{"formula": "monoclinic RbCrI3", "sg": "C2/c", "case": "(001)-oriented surface, terminated by Rb over 2 I, from the bulk band edges", "xc": "HSE", "valence band maximum below the vacuum level [eV]": 5.42}
{"formula": "LiHSeO3", "sg": "P212121", "case": "(001) surface, ending in O over Li, from the bulk band edges", "xc": "HSE", "valence band maximum below the vacuum level [eV]": 7.59}
{"formula": "tetragonal zirconium monosulfide (ZrS)", "sg": "I41md", "case": "(101)-oriented surface, terminated by a half-occupied layer of S over S and Zr, from the bulk band edges", "xc": "r²SCAN", "valence band maximum below the vacuum level [eV]": 4.72}
{"formula": "rhombohedral Ba3Sc4O9", "sg": "R-3m", "case": "(02-27)-oriented surface, terminated by Ba3Sc4O9 over Ba3Sc4O9, from the bulk band edges", "xc": "r²SCAN", "valence band maximum below the vacuum level [eV]": 4.56}